Calculated properties

Calculations on Hf2BiSb in P4mm with r²SCAN yield a heat of formation of -0.4 eV atom⁻¹.